First-principles data

[r2SCAN+D3(BJ)] BiBa₅PO₂ (space group Cm, #8): calculated VBM–CBM gap = 1.39 eV
[DFT-HSE06] hexagonal GaInO₃(101̄0) slab (space group P6₃/mmc, #194), GaO₂ termination above In₂O₂, from the bulk band edges: surface IP = 7.30 eV
[DFT-PBEsol] Zn₂STe (space group Cm, #8), neutral Va_Zn (site 5 of 6), 36-atom cell, chemical potentials of the pure elements: defect formation energy = 2.75 eV
[optPBE-vdW] Au2In (space group I4/mmm): mean density of states in a window of roughly ±0.4 eV centred on E_F = 0.325 states/eV per atom